| Formula | Space group | Method | Remark | Highest zone-center phonon frequency [cm-1] |
|---|---|---|---|---|
| TiNbSi | P3m1 | PET-MAD-S 1.6 (machine-learned potential) | without LO-TO splitting | 405 |
| half-Heusler LuNiSb | - | PBEsol | without LO-TO splitting | 196 |
| antifluorite Na2S | - | PBEsol | without LO-TO splitting | 207 |
| RbNaSiF6 | F-43m | r2SCAN | without LO-TO splitting | 730 |